Computed values

Crystal  Symmetry  System  Theory  Remark  Result
tetragonal La2Pd4ZnP3  P-4m2  -  DFT (r2SCAN)  -  La 5d electron count per atom (filled states) 2.2; mean energy of the filled lanthanum 5d states measured from the Fermi level -2.82 eV; La 4f electron count per atom (filled states) 0.2; mean energy of the filled lanthanum 4f states measured from the Fermi level -2.16 eV; Pd 4d electron count per atom (filled states) 9.2; mean energy of the filled palladium 4d states measured from the Fermi level -3.71 eV
monoclinic BaPoO3  P2_1/m  -  r2SCAN shifted to the HSE06 gap  -  static refractive index n(0) 2.13; clamped-ion dielectric permittivity ε(∞) 4.52; n at 589 nm 2.25; birefringence in the long-wavelength limit 0.343; optical anisotropy Δn (589 nm) 0.449; direct optical absorption onset E_onset at 1 μm⁻¹ 2.38 eV
glassy HfSiON (28.8 at.% Hf, 9.6 at.% Si, 30.8 at.% O and 30.8 at.% N)  -  -  r2SCAN+rVV10  a learned potential made the glass  average Z*(Hf) 4.81 e; average Z*(N) -3.04 e; average Z*(O) -2.54 e; average Z*(Si) 3.45 e
orthorhombic Co2PtNi  Pmmm  -  PET-OMat-S (machine-learned potential)  -  mean atomic volume 12.2 Å3/atom
tetragonal RhPdIn2  P4/mmm  P4/mmm site ordering, fraction of unlike pairs = 33%  RPA@r2SCAN  -  E − E(Fm-3m ordering) -20.46 meV atom⁻¹
triclinic bis(thiourea) cadmium thiocyanate (Cd(CH4N2S)2(SCN)2)  P-1  -  r2SCAN+rVV10  -  stiffness matrix element C44 11.0 GPa; stiffness matrix element C55 13.2 GPa; stiffness matrix element C66 12.8 GPa; stiffness matrix element C14 -0.9 GPa; stiffness matrix element C15 0.8 GPa; stiffness matrix element C16 -3.6 GPa
triclinic TlSnVF6  P1  -  r2SCAN+U  -  electron effective mass along the c axis 11 m0
alpha-aluminum oxide  -  La–La complex (LaAl–LaAl)  DFT (r2SCAN)  -  lowest total energy found for defects 3.85 Å apart minus that of the nearest pair in the 0 charge state 1.41 eV
monoclinic ordered In2S0.5Se0.5  C2/m  +2% biaxial strain parallel to (001), zero out-of-plane strain  DFT-PBEsol  -  computed bandgap energy 0.00 eV
rhombohedral GaTi4Se8  R-3m  -  DFT (r2SCAN)  -  net magnetization 0.03 μ_B/atom
WMo3Te4Se4  P3m1  -  r2SCAN+rVV10 shifted to the HSE06 gap  -  computed absorption onset energy minus bandgap 0.81 eV; direct optical absorption onset E_onset at 10 μm⁻¹ 1.62 eV; direct optical absorption coefficient α at λ = 589 nm 23 per μm; ideal solar cell efficiency for a 0.5 μm thick absorber with direct absorption only 10.5 %
Hf6FeSn2  P-62m  -  DFT (r2SCAN)  -  partial DOS of Hf 5d states at EF per eV and Hf atom 0.81; partial DOS of Fe 3d states at EF per eV and Fe atom 0.86; partial DOS of Sn 5s states at EF per eV and Sn atom 0.011; partial DOS of Sn 5p states at EF per eV and Sn atom 0.16